Simulation summary

Au1 La1 Ni4 in P6̄m2 / r2SCAN meta-GGA / K0: 140 GPa
Cu3 Mg2 Pt1 in R3̄m / EAM (force field) (remark: doubtful: it relaxed to a cell whose proportions differ from the given one's by over 8%) / K0: 103 GPa